DFT results

r2SCAN+rVV10 run on C₁₂H₁₇BrO₂ (P1̄) finished: shortest C–H distance = 1.09 Å, shortest C–O distance = 1.22 Å, shortest C–Br distance = 1.99 Å
r2SCAN run on Fr2TlGaF6 (Fm-3m) finished: shortest Ga–F distance = 1.91 Å, shortest Tl–F distance = 2.71 Å, shortest Fr–F distance = 3.29 Å